According to r²SCAN+U+rVV10, Mn2PtI8 [C2/m] has a volume of the unit cell (Z = 2) of 827.0 Å³. According to PBE+D3(BJ), Sr₂CoO₂Br₂ [I4/mmm, no. 139] has a volume of the unit cell of 269.0 Å³ and a number of formula units Z of 2. According to r²SCAN+rVV10, OsO2F [P4/mmm] has a volume of the unit cell (Z = 1) of 55.40 Å³ and a volume per atom of 13.85 Å³. According to r2SCAN, Rh₅GaB₂ [Immm, no. 71] has a volume of the unit cell of 195.0 Å³ and a number of atoms in the cell of 16. At the r2SCAN level, Tl2MgZnF6 [P4/mmm] shows a volume of the unit cell of 137.9 Å³, a number of atoms in the cell of 10 and a volume per atom of 13.79 Å³. At the r2SCAN level, Cu₂ZnSnSe₃S [Cm, no. 8] shows a volume of the unit cell of 355.7 Å³ and a number of formula units Z of 2. At the PET-OMat-S (machine-learned potential) level, Zr₃ZnIn₂ [P4/mmm, no. 123] shows a volume of the unit cell (6 atoms) of 126.0 Å³. At the LAK level, Li₂TaNbO₆ [R3, no. 146] shows a volume of the unit cell (hexagonal axes) of 325.7 Å³, a number of formula units Z of 3 and a volume per atom of 10.86 Å³. According to r²SCAN+SOC, CsGeTlCl6 [P312] has a volume of the unit cell (Z = 1) of 319.1 Å³. At the HSE06 level, ScTiZn [P4/nmm, no. 129] shows a volume of the unit cell of 110.5 Å³ and a number of formula units Z of 2. At the MACE-MPA-0 (machine-learned potential) level, MgPbCdCuTe₄ [P2/m, no. 10] shows a volume of the unit cell of 235.8 Å³, a number of atoms in the cell of 8 and a volume per atom of 29.47 Å³. According to r2SCAN, Ga2AsBi [P-4m2] has a volume of the unit cell of 90.20 Å³ and a number of atoms in the cell of 4. At the MACE-MPA-0 (machine-learned potential) level, MgTi2O5 [Cmc21] shows a volume of the unit cell (32 atoms) of 375.0 Å³. At the r²SCAN+rVV10 level, Au6CuSn12 [R-3] shows a volume of the unit cell (hexagonal axes) of 1432 Å³ and a number of atoms in the cell of 57. According to PBE, B2 PdAl [Pm-3m] has a volume of the unit cell of 29.34 Å³ and a number of atoms in the cell of 2. At the SevenNet-0 (machine-learned potential) level, SrPtP [P-6m2] shows a volume of the unit cell (Z = 1) of 67.33 Å³ and a volume per atom of 22.44 Å³. According to PBEsol, NbNiMo₄ [Cmmm, no. 65] has a volume of the unit cell (Z = 2) of 179.9 Å³ and a volume per atom of 14.99 Å³. At the GAM level, Ni₂AuSn [Fm3̄m, no. 225] shows a volume of the unit cell of 240.2 Å³ and a number of formula units Z of 4. At the r²SCAN+rVV10 level, Ca₄SbPO [I4mm, no. 107] shows a volume of the unit cell (Z = 2) of 330.3 Å³. According to r2SCAN, sulvanite-type Cu₃TaTe₄ has a volume of the unit cell (Z = 1) of 211.9 Å³. At the r2SCAN level, Al4Zr3O12 [P4/nbm] shows a volume of the unit cell (Z = 2) of 444.2 Å³. According to N12, Sr₂Zn₃Al [Cm, no. 8] has a volume of the unit cell (Z = 2) of 279.9 Å³. At the PBEsol+D3 level, Cd₂MgZn₃Te₆ [P1, no. 1] shows a volume of the unit cell of 366.3 Å³ and a number of formula units Z of 1. According to r²SCAN+rVV10, Cs2MgI2Cl2 [I4/mmm] has a volume of the unit cell of 505.0 Å³ and a number of formula units Z of 2. At the PBEsol level, Ba₃Sn₂RuO₉ [P3̄m1, no. 164] shows a volume of the unit cell of 204.5 Å³ and a number of atoms in the cell of 15. At the r2SCAN level, RePdAl₂ [Fm3̄m, no. 225] shows a volume of the unit cell (Z = 4) of 223.0 Å³. According to AM05, NaBrF6 [R-3m] has a volume of the unit cell (hexagonal axes) of 348.4 Å³ and a number of atoms in the cell of 24. According to HSE06, CsRbBa₂AsSb [P4mm, no. 99] has a volume of the unit cell (6 atoms) of 293.9 Å³. At the PET-OMat-S (machine-learned potential) level, ThSi2-type YSi₂ [I4₁/amd, no. 141] shows a volume of the unit cell (12 atoms) of 231.4 Å³. According to PBEsol, Ba2YTaF12 [C222] has a volume of the unit cell (Z = 2) of 490.6 Å³. At the MACE-MPA-0 (machine-learned potential) level, Sn2GeSiO8 [Cmmm] shows a volume of the unit cell of 255.5 Å³ and a number of atoms in the cell of 24. According to PET-OMAD-S (machine-learned potential), BaCa₂NBi [P4/mmm, no. 123] has a volume of the unit cell (5 atoms) of 133.1 Å³.